DFT results

3R-InCuO$_2$
functional: PBEsol
volume of the conventional unit cell (hexagonal axes): 163.6 Å³
number of formula units Z: 3

GeTeS$_4$ [P2/m]
functional: rev-vdW-DF2
conventional cell volume (Z = 1): 132.8 Å³

IrRbPoO$_6$ [P312]
functional: r2SCAN
unit-cell volume (9 atoms): 160.6 Å³
volume per atom: 17.84 Å³

Y2Ag2S2TeSe [P1]
functional: LDA
unit cell volume: 181.6 Å³
number of formula units Z: 1

Y2CaSe4 [Fd-3m]
functional: PBE
volume of the unit cell (56 atoms): 1739 Å³
volume per atom: 31.06 Å³

Ga$_5$La$_3$O$_{12}$ [Ia$\bar{3}$d]
functional: r2SCAN
unit cell volume: 2030 Å³
number of formula units Z: 8

CaTa$_3$N [Cmcm]
functional: PBEsol
volume of the conventional unit cell (20 atoms): 332.6 Å³
volume per atom: 16.63 Å³

W2Te5Se [P1]
functional: r2SCAN+rVV10
cell volume: 402.2 Å³
number of formula units Z: 2

rocksalt CrN
functional: PBE
cell volume V: 70.08 Å³
number of formula units Z: 4

PtCo$_8$ [P$\bar{3}$1m]
functional: r2SCAN
conventional cell volume (9 atoms): 102.9 Å³

La$_6$AsP$_4$ [Cmcm]
functional: r2SCAN+rVV10
unit cell volume (Z = 4): 1272 Å³

Sn$_3$NiRe$_2$ [Cmmm]
functional: HSE03
unit cell volume (12 atoms): 230.6 Å³
volume per atom: 19.22 Å³

InLu$_3$P [Pm$\bar{3}$m]
functional: optB88-vdW
unit cell volume: 130.8 Å³
number of formula units Z: 1

ordered Sn$_{0.875}$Ge$_{0.125}$ [I$\bar{4}$2m]
functional: PET-OMat-S (machine-learned potential)
volume of the conventional unit cell: 435.7 Å³
number of atoms in the cell: 16

AgRbF$_4$ [I4/mcm]
functional: PBE0
cell volume V (Z = 4): 463.9 Å³

D03 LaMg$_3$
functional: r2SCAN
unit-cell volume (16 atoms): 419.8 Å³

In4PbBi5 [R3m]
functional: r2SCAN
unit cell volume (hexagonal axes): 2326 Å³
number of atoms in the cell: 60
volume per atom: 38.76 Å³

hexagonal InGaO3 [P63/mmc]
functional: HSE06
unit cell volume (Z = 2): 115.1 Å³

HfAgRbTe$_3$ [P2$_1$/m]
functional: MACE-MPA-0+D3(BJ) (machine-learned potential)
unit cell volume: 367.1 Å³
number of atoms in the cell: 12

MnV$_3$ [Cmmm]
functional: AM05
volume of the conventional unit cell (8 atoms): 97.27 Å³
volume per atom: 12.16 Å³

Ru$_2$PbS$_6$ [P$\bar{3}$1m]
functional: HISS
unit cell volume: 165.1 Å³
number of formula units Z: 1

Zn$_3$STe$_2$ [Imm2]
functional: PBEsol
unit cell volume: 296.6 Å³
number of atoms in the cell: 12

Cd10SSe8Te [Cm]
functional: PET-MAD-S 1.6 (machine-learned potential)
unit-cell volume (40 atoms): 1162 Å³
volume per atom: 29.05 Å³

CuTi [P4/nmm]
functional: LDA
volume of the unit cell: 53.51 Å³
number of formula units Z: 2

SnSi$_3$CGe$_3$ [Amm2]
functional: PBEsol
volume of the unit cell (Z = 2): 294.4 Å³
volume per atom: 18.40 Å³

C$_3$H$_{20}$N$_4$Te$_{10}$ [Fmm2]
functional: HSE06+D3
conventional cell volume: 2889 Å³
number of atoms in the cell: 148

Pa$_2$ThTe$_2$ [I4/mmm]
functional: r2SCAN+rVV10
unit cell volume: 264.3 Å³
number of atoms in the cell: 10
volume per atom: 26.43 Å³

ordered In$_{0.25}$Sc$_{0.75}$N [Pmm2]
functional: PBE
volume of the conventional unit cell: 111.8 Å³
number of atoms in the cell: 8

TiO [P$\bar{6}$m2]
functional: LDA
conventional cell volume: 18.31 Å³
number of atoms in the cell: 2

ordered AlSb$_{0.2}$As$_{0.8}$ [Immm]
functional: PBEsol
unit-cell volume: 380.6 Å³
number of atoms in the cell: 20

Zr$_3$HfO$_8$ [P422]
functional: MACE-MPA-0 (machine-learned potential)
unit-cell volume: 137.7 Å³
number of formula units Z: 1
volume per atom: 11.48 Å³

PbHf$_2$B$_3$ [P$\bar{6}$m2]
functional: r2SCAN
cell volume V (12 atoms): 167.6 Å³
volume per atom: 13.97 Å³